Calculated properties

With SG4, we obtain for half-Heusler ZrNiGe (remark: doubtful) a ⟨ε∞⟩ of 20.61 and a zero-frequency electronic refractive index (directional average) of 4.540. Calculations on the point defect Ti_Ba (8-fold site) in Ba3SiO5 [I4/mcm, tetragonal] (1 out of 12) with HSE06 yield a computed largest gap near EF of 2.959 eV and a computed HOMO-LUMO gap of 1.492 eV. Calculations on Be9Si3N10 [Pm, monoclinic] with r²SCAN+rVV10 yield a formation enthalpy of -1.32 eV per atom. With r2SCAN, we obtain for Zr2GaBi2Sb [P-4m2, tetragonal] a density ρ of 9.24 g/cm^3, a signed distance to the hull of all other phases (positive above) of 48 meV per atom, an atomisation energy per atom of 4.05 eV per atom and a total DOS at the Fermi energy of 0.36 per eV per atom. Calculations on CsLa3CCl6 [C2/m, monoclinic] with r²SCAN+rVV10 shifted to the HSE06 gap yield a refractive index at 589 nm at 25° to the c axis of 1.61, an index of refraction at 23° to the a-axis for a wavelength of 589 nm of 1.69 and a refractive index for 589 nm light polarised parallel to the b-axis of 2.40. Calculations on MgSnF4 [C2] with r²SCAN+rVV10 shifted to the HSE06 gap yield a direct absorption edge (α = 1 μm⁻¹) of 4.49 eV, a computed optical absorption onset relative to Eg of 0.04 eV, a direct absorption edge (α = 10 μm⁻¹) of 4.54 eV, a 589 nm absorption coefficient due to k-conserving transitions of 0.00 per μm and a maximum theoretical PV efficiency for a 0.5-micrometer-thick absorber (direct absorption only) of 0.0 %. Calculations on P-3m1 Ag2BaS2(0001) covered by P-3m1 SrMg2Bi2(0001) with r²SCAN+rVV10 with HSE06 band edges yield a band offset VBM(film) − VBM(substrate) of 1.49 eV and a band offset CBM(film) − CBM(substrate) of 0.0698 eV. With HSE06, we obtain for the (001) surface plane of Ca2VN3 [C2/c, monoclinic] (terminated by N over Ca, from the bulk band edges) a CBM depth below vacuum of 2.36 eV. With r2SCAN, we obtain for CeRh2As2 [P4/nmm, tetragonal] a ρλ figure of merit along the worst transport axis of 36.1 ×10⁻¹⁶ Ω m² and a transport spin polarization of 17 %. Calculations on ilmenite-type LiNbO3 with r2SCAN yield a formation enthalpy of -2.78 eV per atom. When LiNbO3 (R3c) is measured, the formation enthalpy is -1338 kJ/mol. Calculations on Tl4PoSe5 [I4/m, tetragonal] with r²SCAN+rVV10 yield a Re εr at 633 nm wavelength of -2.9 and an Im(ε) at 633 nm of 28. Calculations on Si on Al's site in SrAl2Se4 [Cccm] with r²SCAN+rVV10 with HSE06 band edges (remark: further charges may be stable) yield an E_ZPL (hole capture, initial charge 0) of 2.83 eV, a structural relaxation energy after a defect of charge 0 captures a hole of 0.75 eV, an average vibrational quantum for hole capture by a center of charge 0 of 22 meV, a lower limit of the Huang-Rhys parameter for hole capture at q = 0 of 33.6, a classical barrier for nonradiative hole capture in charge state 0 of 1.45 eV and an Eem (radiative h⁺ capture, initial charge 0) of 2.08 eV. Calculations on the point defect F_O in AgI3O8 [Pnc2, orthorhombic] (Wyckoff position 4c at (0.08, 0.25, 0.41)) with r²SCAN with HSE06 band edges yield a ZPL of the conduction-band-to-defect transition (initial charge state 0) of 2.06 eV, a dFC (electron capture, initial charge state 0) of 0.83 eV, an average phonon energy ⟨ħω⟩ for electron trapping at a defect of charge 0 of 43 meV, a classical energy barrier to non-radiative electron capture by the defect in charge state 0 of 0.46 eV, an emission peak energy for radiative electron capture in charge state 0 of 1.23 eV and a 300 K emission peak width (FWHM) for capture of a CBM electron by the 0 charge state of 0.54 eV. With HSE06, we obtain for RaAuSeF [P4/nmm, tetragonal] (biaxially strained by -1% in the (110) plane) (remark: without LO-TO splitting) an ω_max(Γ) of 245 cm⁻¹. With r2SCAN, we obtain for K2CuH3 [Cmce, orthorhombic] an average QTAIM charge of K of 0.77 e, an average QTAIM charge of Cu of 0.15 e and an average QTAIM charge of H of -0.56 e. Calculations on Sr2YFe2AlO7 [Ima2, orthorhombic] with HSE06 yield an optical dielectric constant of 3.82, a refractive index (RI) of 1.95, a birefringence magnitude of 0.010, a sub-bandgap reflectance of 0.104 and an optical polarizability of 20.1 Å³ per formula unit. With r²SCAN+U, we obtain for the (100) surface plane of cubic RbMnCl3 (terminated by half a plane of RbCl over MnCl2) a surface energy γ of 0.35 J m⁻². With r2SCAN, we obtain for Sc2(SeO3)3·3H2O [R3c, rhombohedral] an electron Fröhlich coupling constant of 9.60 and a mean polar LO phonon energy of 66 meV. With r²SCAN+rVV10, we obtain for SnAs2 [Pa-3, cubic] a Sn 5s orbital occupancy per atom of 1.4, a Sn 5s-band center vs. EF (occupied states) of -7.91 eV, a Sn 5p orbital occupancy per atom of 2.2, an As 4s orbital occupancy per atom of 1.7, an As 4s-band center vs. EF (occupied states) of -11.06 eV and an As 4p orbital occupancy per atom of 3.5. With r²SCAN0, we obtain for Al2NP [Pmn21, orthorhombic] (biaxially strained by -1.5% in the (001) plane) a computed minimum direct band gap of 2.048 eV. Calculations on La6Cu3Ni [Amm2] (+0.5% uniaxial strain along [010]) with r2SCAN (remark: doubtful) yield a density of electronic states g(E) within roughly 0.2 eV on either side of the Fermi level of 0.962 states/eV per atom. Calculations on KYTe2 [R-3m] with HSE06 yield a formation enthalpy of -1.62 eV per atom. With r2SCAN, we obtain for AgInGa2 [P21/m] an average Bader volume of Ag of 20.6 Å3, an average Bader volume of In of 22.0 Å3 and an average Bader volume of Ga of 19.4 Å3. Calculations on Ca3Ac2UAs6 [C2/m, monoclinic] with r²SCAN+rVV10 yield an Ac 6d orbital occupancy per atom of 2.0, an Ac 5f orbital occupancy per atom of 0.4, an occupied Ac 5f band centre relative to the VBM of -2.43 eV, a U 6d orbital occupancy per atom of 2.9, a U 5f orbital occupancy per atom of 2.7 and an occupied U 5f band centre relative to the VBM of -0.69 eV.